DFT-r2SCAN predicts that Zr$_{3}$Ni$_{6}$Al$_{2}$(10$\bar{1}$7) surface (R$\bar{3}$m) (NSP calculation) has a work function of 4.02 eV.
GAM gives WPd$_{3}$Cu$_{2}$(110) surface (P4/mmm) (7.8 Å thick film) a work function of 4.50 eV.
DFT-r2SCAN predicts that the (010) surface of La3Co2Sn7 (Cmmm) (ending in LaSn over 2 Sn) has a work function of 3.23 eV.
DFT-r2SCAN predicts that TiV$_{3}$C(105) surface (Pnma) has a work function of 3.81 eV.